[r2SCAN+rVV10] SrMgSe2 (R-3m), at 600 K: lattice thermal conductivity = 1.9 W/(m K), isotopically pure lattice thermal conductivity = 1.9 W/(m K), lattice thermal conductivity in 100 nm grains = 1.6 W/(m K), lattice thermal diffusivity = 1.1 mm²/s, isochoric heat capacity = 1.64 MJ/(m³ K), heat capacity weighted anharmonic linewidth percent of frequency = 6.8
[r2SCAN meta-GGA] YHSe (P-6m2), at 600 K: lattice thermal conductivity (a) = 11 W/(m K), lattice thermal conductivity (b) = 11 W/(m K), lattice thermal conductivity (c) = 13 W/(m K)